{"compound": "barium tin oxide BaSnO2", "space_group": "#99", "method": "rev-vdW-DF2", "unit cell volume (Z = 1) [Å³]": 73.21}
{"compound": "AlB2P3", "space_group": "#156", "method": "OFR2", "unit-cell volume [Å³]": 86.55, "number of formula units Z": 1}
{"compound": "ordered W0.6Mo0.4", "space_group": "#12", "method": "DFT (PBEsol)", "unit-cell volume (10 atoms) [Å³]": 155.8, "volume per atom [Å³]": 15.58}
{"compound": "Ba-Sr-Mg compound BaSr2Mg", "space_group": "#99", "method": "HSE06 hybrid DFT", "volume of the unit cell [Å³]": 199.1, "number of formula units Z": 1}
{"compound": "Nb-Mo compound NbMo3", "space_group": "#166", "method": "DFT (PBEsol)", "unit-cell volume (hexagonal axes) [Å³]": 189.5, "number of atoms in the cell": 12}
{"compound": "sodium iron molybdenum oxide NaFe2Mo3O12", "space_group": "#2", "method": "r2SCAN+U", "unit-cell volume (36 atoms) [Å³]": 521.3, "volume per atom [Å³]": 14.48}
{"compound": "Sn3Se4Te2", "space_group": "#156", "method": "rVV10", "unit-cell volume (9 atoms) [Å³]": 259.1}
{"compound": "cesium titanium oxide Cs2Ti3O6", "space_group": "#2", "method": "r2SCAN meta-GGA", "unit cell volume [Å³]": 480.7, "number of atoms in the cell": 22}
{"compound": "NaAs3O4Br2", "space_group": "#38", "method": "HSE06 hybrid DFT", "volume of the conventional unit cell [Å³]": 318.5, "number of atoms in the cell": 20, "volume per atom [Å³]": 15.93}
{"compound": "yttrium nickel manganese oxide Y4NiMn3O12", "space_group": "#2", "method": "r2SCAN meta-GGA", "unit-cell volume [Å³]": 220.0, "number of atoms in the cell": 20}
{"compound": "UIrGe2", "space_group": "Immm", "method": "r2SCAN meta-GGA", "remark": "doubtful", "volume of the unit cell [Å³]": 616.1, "number of atoms in the cell": 32}
{"compound": "PbPdPt2O6", "space_group": "Cmmm", "method": "MACE-MPA-0 (machine-learned potential)", "volume of the conventional unit cell (20 atoms) [Å³]": 257.6}
{"compound": "barium cadmium bismuth fluoride BaCdBiF", "space_group": "#129", "method": "WC", "cell volume V (8 atoms) [Å³]": 207.9}
{"compound": "vulcanite copper(II) telluride", "method": "rev-vdW-DF2", "cell volume V [Å³]": 90.69, "number of formula units Z": 2, "volume per atom [Å³]": 22.67}
{"compound": "In2AlNAs2", "space_group": "#8", "method": "DFT (PBE)", "unit cell volume (12 atoms) [Å³]": 266.2}
{"compound": "Ca(OH)Cl", "space_group": "P63mc", "method": "r2SCAN+rVV10", "unit cell volume (8 atoms) [Å³]": 128.0}